* YCuSe2 [C2/m]: r²SCAN phonon cutoff frequency 242 cm-1, highest LO phonon frequency at Γ 235 cm-1, average phonon frequency ⟨ω⟩ 137 cm-1, Debye temperature from the mean phonon frequency 262 K, maximum phonon gap 0 cm-1, zero-point energy correction 25.4 meV per atom
* VCs2F5 [P4/mmm]: r2SCAN+U elastic shear modulus 15 GPa, E 37 GPa